Computed values

Formula & Space group & Method & Remark & Result \\
\hline
Ca2AgN & Cmcm & DFT-PBEsol & - & volume of the conventional unit cell 314.7 Å³; number of atoms in the cell 16 \\
indium gallium aluminum phosphide In2Ga2AlP5 & R3m & DFT-PBEsol & - & unit-cell volume (hexagonal axes) 667.0 Å³; number of formula units Z 3 \\
lutetium orthoaluminate & P63/mmc & DFT-PBE & - & cell volume V 116.9 Å³; number of formula units Z 2 \\
CuAuSn intermetallic & F-43m & DFT-PBEsol & - & volume of the conventional unit cell 236.1 Å³; number of formula units Z 4; volume per atom 19.67 Å³ \\
zirconium niobium silicide ZrNb3Si2 & Fmm2 & MACE-MPA-0 (machine-learned potential) & - & unit cell volume 409.5 Å³; number of atoms in the cell 24 \\
MoGaSb & I4mm & DFT-r2SCAN & - & unit cell volume 103.2 Å³; number of atoms in the cell 6 \\
AsB3N4 & P-43m & DFT-PBEsol & - & cell volume V 61.06 Å³; number of formula units Z 1 \\
barium indium tin oxide Ba2InSnO6 & Fm-3m & DFT-r2SCAN & - & volume of the conventional unit cell 590.4 Å³; number of atoms in the cell 40 \\
ordered LiTa0.5Nb0.5O3 & R3 & PW91 & - & unit cell volume (hexagonal axes, 30 atoms) 327.2 Å³ \\
MnRh2 intermetallic & C2/m & SevenNet-0 (machine-learned potential) & not the ground state & unit cell volume 165.8 Å³; number of atoms in the cell 12; volume per atom 13.82 Å³ \\
rubidium mercury selenide Rb2HgSe2 & Ibam & r²SCAN+rVV10 & - & unit-cell volume 696.0 Å³; number of formula units Z 4 \\
zinc blende Si0.5Ge0.5 & - & DFT (LDA) & - & unit cell volume 168.9 Å³; number of atoms in the cell 8; volume per atom 21.12 Å³ \\
In8Al4P6Sb3As3 & Cm & DFT-PBEsol & - & unit cell volume (48 atoms) 1267 Å³ \\
BaCd2N2 & P-3m1 & N12 & - & cell volume (Z = 1) 88.43 Å³; volume per atom 17.69 Å³ \\
MgEr2 intermetallic & I4/mmm & DFT-r2SCAN & doubtful & unit-cell volume 172.5 Å³; number of atoms in the cell 6 \\
SrRhGeN & P4/nmm & DFT-r2SCAN & - & unit cell volume 142.1 Å³; number of atoms in the cell 8 \\
cadmium zinc selenide Cd4Zn3Se7 & R3m & DFT-PBEsol & - & cell volume (hexagonal axes, Z = 3) 1074 Å³ \\
LuSbBi & C2 & SevenNet-0 (machine-learned potential) & - & cell volume 682.5 Å³; number of atoms in the cell 24 \\
ordered MoS0.5Se1.5 & P3m1 & vdW-DF-cx & - & unit cell volume (6 atoms) 118.7 Å³; volume per atom 19.78 Å³ \\
aluminium orthophosphate & I23 & DFT-r2SCAN & - & cell volume V 3427 Å³; number of atoms in the cell 144; volume per atom 23.80 Å³ \\
Li2Si7O15 & Aem2 & r²SCAN+rVV10 & - & cell volume V 1268 Å³; number of formula units Z 4 \\
CdWN2 & P63/mmc & DFT-r2SCAN & - & cell volume 91.54 Å³; number of atoms in the cell 8 \\
yttrium aluminum nitride YAl3N4 & Cm & r²SCANh & - & volume of the conventional unit cell (16 atoms) 194.4 Å³; volume per atom 12.15 Å³ \\
Pb8Ti7GeO32 & Fmm2 & DFT-HSE06 & - & unit cell volume (Z = 4) 2287 Å³; volume per atom 11.91 Å³ \\
Y4CSn2 & I4/mmm & DFT-r2SCAN & - & conventional cell volume 365.7 Å³; number of formula units Z 2; volume per atom 26.12 Å³ \\
metallic silver & I4/mmm & DFT-PBE & - & volume of the conventional unit cell 35.63 Å³; number of atoms in the cell 2; volume per atom 17.81 Å³ \\
Mn2Fe3 intermetallic & C2/m & MEAM (force field) & - & unit cell volume 119.9 Å³; number of formula units Z 2 \\
Fe5Pt4Mn intermetallic & P4/mmm & MACE-MPA-0 (machine-learned potential) & - & unit cell volume 135.3 Å³; number of atoms in the cell 10 \\
SrHgGeSe4 & Ama2 & PET-OMat-S (machine-learned potential) & - & unit cell volume (Z = 4) 823.0 Å³ \\
barium bismuth oxide Ba3Bi2O & Cmcm & r²SCAN+rVV10 & - & volume of the conventional unit cell (Z = 4) 842.2 Å³ \\
Fr2ThF6 & P-62m & DFT-r2SCAN & - & conventional cell volume (Z = 1) 182.5 Å³; volume per atom 20.28 Å³ \\
elemental sulfur & C2221 & rev-vdW-DF2 & - & conventional cell volume (8 atoms) 195.4 Å³ \\